DFT results

Formula  Space group  Case  Method  Remark  Result
VSb2  I4/mcm  NM calculation  r2SCAN meta-GGA  -  density 8.13 g/cm³; cohesive energy 3.31 eV/atom; states at Fermi level 0.752 per eV per atom
B4Sb3P  P-43m  -  PBEsol+D3(BJ)  doubtful: it includes the strain energy of another functional's geometry  energy of mixing from BP and BSb in the F-43m structure 80.80 meV/atom
HfPd2Te4Se2  P3m1  (0001) plane strained biaxially by +0.8%  PBE+D3(BJ)  -  lattice constant a 3.925 Å; lattice constant c 16.25 Å; density 8.116 g/cm³; mean distance to the nearest neighbour 2.696 Å; shortest distance from Hf to its first shell of neighbours 2.874 Å; longest distance from Hf to its first shell of neighbours 2.883 Å
SrAsH  Cmcm  -  anisotropic Eliashberg theory in PBEsol  -  superconducting temperature by anisotropic Eliashberg theory 4.7 K